compound & space group & theory & rms vibrational amplitude of Cu in the a direction at 298 K [angstrom] & RMS atomic displacement (Cu, b axis, 298 K) [angstrom] & √⟨u_c²⟩ of Cu at 298 K [angstrom] & rms vibrational amplitude of Mg in the a direction at 298 K [angstrom] & RMS atomic displacement (Mg, b axis, 298 K) [angstrom] & √⟨u_c²⟩ of Mg at 298 K [angstrom] \\
\hline
Cu₂MgIn₂S₅ & Cm & DFT (r2SCAN) & 0.135 & 0.131 & 0.142 & 0.115 & 0.115 & 0.116 \\